PuOF in P4/nmm by r2SCAN+U → formation energy -3.90 eV/atom
FO2V in P2/c by r2SCAN+rVV10 → formation energy -2.64 eV/atom
C8H6AgN3O2 in P2_1/c by r2SCAN+rVV10 → formation energy -0.12 eV/atom
Ni2P2Ti in P-3m1 by WC → formation energy -0.85 eV/atom
GaTh2 in I4/mcm by r2SCAN → formation energy -0.41 eV/atom
delta-Al3Ni2 in P-3m1 by r2SCAN → formation energy -0.64 eV/atom [experimental value: formation enthalpy = -282.42 kJ/mol (298 K)]
Al4LaSc5 in P4/mmm by r2SCAN → formation energy -0.37 eV/atom
Cs2MnTe6U2 in C2/m by r2SCAN+rVV10 → formation energy -1.03 eV/atom
Nb0.238Ta0.762Te2 in C2/m, random solid solution by r2SCAN+rVV10 → formation energy -0.46 eV/atom
Rb3Os2Br9 in P63/mmc by r2SCAN+rVV10 → formation energy -0.99 eV/atom
MgPd2Y3 in P4/mmm by r2SCAN → formation energy -0.61 eV/atom
BrClHNa in Cm by r2SCAN → formation energy -1.21 eV/atom
ZrIr in Pm-3m by r2SCAN → formation energy -0.84 eV/atom
AgCuF6Pd in P4_2nm by r2SCAN → formation energy -1.52 eV/atom
InS8Zr4 in R-3m by r2SCAN → formation energy -1.65 eV/atom
Cs3Ag2I in P4/mmm by WC (remark: doubtful: it includes the strain energy of another functional's geometry) → formation energy -0.52 eV/atom